Calculations on Al₃Mo₂Sr₃ [Cmcm, no. 63] with r2SCAN meta-GGA yield a mass density of 3.71 g/cm3, a decomposition energy (negative if stable) of 68 meV/atom, an E_coh of 3.60 eV/atom and an electronic density of states at the Fermi level N(E_F) of 0.56 per eV per atom. With HSE06 hybrid DFT, we obtain for CdCa₂O₃ [P3̄m1, no. 164] (on the lattice of Ca2MgO3) a calculated bandgap energy of 4.48 eV.